First-principles data

Zr2TiInC (P4/mmm) / DFT (r2SCAN) / absolute value of the nuclear quadrupole coupling constant of titanium: 76.0 MHz / Ti NQR frequency ν<sub>NQR</sub> (highest line): 16.3 MHz / zz component of the In electric-field-gradient tensor in its principal axis system: -3.30 ×10²¹ V/m² / In quadrupolar asymmetry parameter η<sub>Q</sub>: 0.00 / absolute value of the nuclear quadrupole coupling constant of indium: 61.7 MHz / In NQR frequency ν<sub>NQR</sub> (highest line): 10.3 MHz
rhombohedral LaAl<sub>3</sub>H<sub>12</sub> (#166) / DFT (r2SCAN) / absolute value of the nuclear quadrupole coupling constant of aluminum: 20.4 MHz / Al NQR frequency ν<sub>NQR</sub> (highest line): 6.08 MHz
BaNi2As4 (Immm) / DFT (r2SCAN) / absolute value of the nuclear quadrupole coupling constant of nickel: 12.6 MHz / Ni NQR frequency ν<sub>NQR</sub> (highest line): 7.14 MHz
monoclinic RbNiNpS<sub>4</sub> (#11) / DFT (r2SCAN) / absolute value of the nuclear quadrupole coupling constant of nickel: 22.6 MHz / Ni NQR frequency ν<sub>NQR</sub> (highest line): 12.4 MHz